A (11-20) film of PbTe (about 11 Å thick, with Ge for the outermost Pb) was studied in PBEsol, where its workfunction equals 4.60 eV.
Zr2TiInN(100) (P4/mmm, #123) (top layer ZrTiN, then ZrIn) was studied in r²SCAN, where its workfunction equals 3.55 eV.